We ran PET-MAD-S 1.6 (machine-learned potential) on GaAlPSb (#156) (remark: without LO-TO splitting) and found that its highest-frequency Γ mode without LO–TO splitting is 414 cm-1.

When intermetallic Mn$_2$Pd$_9$Ag (#123) is calculated with DFT (r2SCAN), the compression modulus is 161 GPa.

We ran PET-OMat-S (machine-learned potential) on Sc$_6$TeS$_{12}$ (#148) and found that its lowest zone-center optical phonon frequency (negative if imaginary) is 85.44 cm-1.

When La3NiO (Pnma) is calculated with DFT (r2SCAN), the calculated E$_{gap}$ is 0.00 eV.

When substitutional Ni on the Zn site in AgZn$_3$GaS$_5$ (silver zinc gallium sulfide) (#1) (site 1a at 0.01 0.79 0.41) is calculated with r2SCAN with HSE06 band edges (remark: further charges may be stable), the 300 K emission peak width (FWHM) for capture of a VBM hole by the -1 charge state is 0.26 eV.

We ran DFT (r2SCAN) on intermetallic Ca$_9$Pd (#63) and found that its density ρ is 2.01 g/cm³, its energy above the convex hull of competing phases is 9 meV per atom, its cohesive energy is 2.45 eV per atom and its Fermi-level density of states is 0.95 per eV per atom.

We ran DFT (r2SCAN) on intermetallic Sc$_2$Ru$_2$Al (#71) and found that its E$_{form}$ is -0.57 eV per atom.

When Ra$_2$LuSbO$_6$ (#225) is calculated with DFT (r2SCAN), the m$_e$* is 0.34 m0.

When La2Sn3Bi3 (Pmmm) is calculated with r2SCAN+rVV10, the ρλ product along the least favorable axis is 12.8 ×10⁻¹⁶ Ω m².

When ScHfN$_2$ (scandium hafnium nitride) (#123) is calculated with DFT (r2SCAN), the electron–phonon mass-enhancement parameter λ is 0.41, the proportion of the total e-ph coupling strength λ carried by the three lowest-lying branches is 33 %, the superconducting T$_c$ is 0.77 K, the anisotropic T$_c$ is 1.5 K, the McMillan superconducting critical temperature is 0.95 K and the Allen-Dynes superconducting critical temperature is 0.96 K.

We ran r2SCAN+rVV10 on Ba$_2$CaPt$_4$Sb$_3$ (barium calcium platinum antimonide) (#115) and found that its avg. Bader charge (Ba) is 1.28 e, its avg. Bader charge (Ca) is 1.32 e, its avg. Bader charge (Pt) is -1.10 e and its avg. Bader charge (Sb) is 0.17 e.

We ran DFT (r2SCAN) on Mg$_2$HfSnN$_4$ (magnesium hafnium tin nitride) (#10) and found that its closest Hf–N contact distance is 2.20 angstrom, its closest Sn–N contact distance is 2.20 angstrom and its closest Mg–N contact distance is 2.25 angstrom.

When a (103)-oriented surface of LaFe$_2$Si$_2$ (lanthanum iron silicide) (#139) (top layer Fe, then Si) is calculated with DFT (r2SCAN), the isotropic part of the surface stress tensor (positive for tension) is -0.4 N/m.

When Sc$_4$S$_3$O$_4$ (#38) is calculated with DFT (r2SCAN), the reciprocal of the direction-averaged inverse hole effective mass is 0.675 m0.

We ran r2SCAN with HSE06 band edges on N on O's site in alpha-Zn2V2O7 (C2/c) (site 8f at 0.22 0.27 0.36) and found that its number of unpaired electrons per defect of charge +1 is 2, its number of unpaired electrons per defect of charge 0 is 1 and its number of unpaired electrons per defect of charge -1 is 0.00.

When interstitial Cu in smithsonite (ZnCO3) (R-3c) (in the growth that favours it most) is calculated with r2SCAN with HSE06 band edges, the formation energy with the Fermi level at midgap is 3.07 eV.

We ran r2SCAN with HSE06 band edges on substitutional F on the O site in La$_2$SiO$_5$ (#15) (site 4e at 0 0.25 0.25) and found that its ZPL energy for hole capture by the 0 charge state is 4.97 eV, its avg. phonon energy (h⁺ capture at q = 0) is 48 meV and its emission maximum assuming radiative hole capture by a center of charge 0 is 4.05 eV.

We ran DFT (r2SCAN) on SrGaSbO (11-20) (#186) (top layer SrGaSbO, then SrGaSbO) and found that its outward relaxation of surface Sr atoms relative to the slab center is -0.16 angstrom, its outward relaxation of surface Ga atoms relative to the slab center is -0.53 angstrom, its outward relaxation of surface Sb atoms relative to the slab center is 0.39 angstrom and its outward relaxation of surface O atoms relative to the slab center is -0.60 angstrom.

We ran r2SCAN+rVV10 on C16H30Al2N2O2 (P-1) and found that its n(N 2p) per atom summed over filled states is 3.7, its occupied N 2p band centre relative to the VBM is -4.71 eV, its n(H 1s) per atom summed over filled states is 0.7, its occupied H 1s band centre relative to the VBM is -5.64 eV, its n(Al 3p) per atom summed over filled states is 1.1 and its occupied Al 3p band centre relative to the VBM is -4.35 eV.

When GaAlAs$_2$ (gallium aluminum arsenide) (#156) (+1.5% biaxial strain in the (0001) plane) is calculated with hybrid DFT (HSE06), the calculated smallest valence-to-conduction band gap at the same k-point is 1.384 eV.

When negative charge carriers (e⁻) in NaAuO$_2$ (sodium gold oxide) (#63) is calculated with HSE06 with spin–orbit coupling, the Seebeck coefficient S at T = 600 K and doping concentration 1e+18 cm⁻³ is -649 μV K⁻¹, the Seebeck coefficient S at T = 600 K and doping concentration 1e+19 cm⁻³ is -451 μV K⁻¹, the Seebeck coefficient S at T = 600 K and doping concentration 1e+20 cm⁻³ is -258 μV K⁻¹ and the Seebeck coefficient S at T = 600 K and doping concentration 1e+21 cm⁻³ is -100 μV K⁻¹.

When BaCaGa$_4$O$_8$ (barium calcium gallium oxide) (#162) is calculated with r2SCAN with spin–orbit coupling, the spin splitting of the valence band is 0.00 meV, the linear-in-k valence-band spin-splitting parameter is 0.00 eV Å, the conduction band spin-splitting energy is 0.00 meV and the SOC-induced spin-splitting parameter α (conduction band) is 0.00 eV Å.

We ran r2SCAN+rVV10 on Y3SbTe2 (P-3m1) and found that its n(Y 4d) per atom summed over filled states is 2.2, its n(Sb 5s) per atom summed over filled states is 1.5, its centre of gravity of the occupied Sb 5s states with respect to the Fermi energy is -10.03 eV, its n(Sb 5p) per atom summed over filled states is 3.9, its centre of gravity of the occupied Sb 5p states with respect to the Fermi energy is -3.09 eV and its n(Te 5s) per atom summed over filled states is 1.6.

We ran r2SCAN+rVV10 with HSE06 band edges on substitutional Ba on the Sr site in NaCl-type SrS (in the growth that favours it most) and found that its defect formation energy ΔH$_D$,q (q = 0, E$_F$ = E$_V$) is 0.32 eV.

We ran hybrid DFT (HSE06) on Cs3Cd2F7 (I4/mmm) and found that its calculated E$_{gap}$ is 5.79 eV.

We ran hybrid DFT (HSE06) on YFe$_2$O$_4$ (yttrium iron oxide) (#2) and found that its calculated E$_{gap}$ is 1.85 eV.

When Ba$_4$Ru$_3$PoO$_{12}$ (#12) is calculated with DFT (r2SCAN), the m$_e$* is 7.10 m0.

We ran r2SCAN+rVV10 on a Ta$_2$C (10-10) [P-3m1]/B$_4$C (010) [Cm] junction and found that its minimum distance across the interface d$_{min}$ is 2.15 angstrom and its interface dipole potential step ΔV is -0.471 eV.

When TlMnSbS3 (P21/m) is calculated with r2SCAN+rVV10, the calculated lowest direct bandgap is 1.35 eV and the calculated energy gap including spin-orbit interaction is 1.22 eV.

Experiment gives TiN (Fm-3m) a shear modulus of 192 GPa (cubic) and a Young's modulus of 440 GPa. When rocksalt TiN is calculated with DFT (r2SCAN), the shear modulus G is 203 GPa and the modulus of elasticity in tension is 495 GPa.

When intermetallic Sc$_2$Pt$_4$GaAl (#164) is calculated with DFT (r2SCAN), the shear modulus G is 46.2 GPa, the modulus of elasticity in tension is 127 GPa, the negative ratio of transverse to axial strain is 0.37, the density ρ is 11.8 g/cm³, the bulk modulus (K) is 164 GPa and the universal anisotropy index A^U is 0.25.

We ran PBE0 on W on Hf's site next to interstitial O in monoclinic HfO2 (P21/c) and found that its binding energy of the complex (positive means attraction) for (W$_\text{Hf}$–O$_\text{i}$)$^{0}$ from W$_\text{Hf}^{2+}$ + O$_\text{i}^{2-}$ is 1.25 eV and its binding energy of the complex (positive means attraction) for (W$_\text{Hf}$–O$_\text{i}$)$^{1-}$ from W$_\text{Hf}^{1+}$ + O$_\text{i}^{2-}$ is 0.74 eV.